Simulation summary

The (01-12) surface of LaYNi2P2 [P-3m1] (ending in Ni over P) was studied in r²SCAN, where its surface formation energy equals 1.23 J/m^2.